Simulation summary

Formula	Method	Remark	Result
La0.9Hf0.1O1.55/gallium nitride interface	r²SCAN	a learned potential made the glass	insulator density 6.41 g/cm³; insulator's optical permittivity 4.19
amorphous Al0.6Sn0.4O1.03N0.44 on GaN	r²SCAN	a learned potential made the glass	insulator density 4.491 g/cm³
amorphous Sn0.7La0.3O1.85 on GaN	r²SCAN	a learned potential made the glass	insulator density 6.226 g/cm³; insulator's optical permittivity 3.986
HfxGe1−xO2 (x = 0.6)/gallium nitride interface	r²SCAN	a learned potential made the glass	insulator density 6.587 g/cm³; insulator's optical permittivity 3.379